DFT results

Ca2Ga2O5 (Ima2), (010) surface by DFT (r2SCAN) (remark: on (010), next to Ga and O) → energy of dissociatively adsorbed H$_2$ with adjacent fragments, using the r²SCAN functional -1.08 eV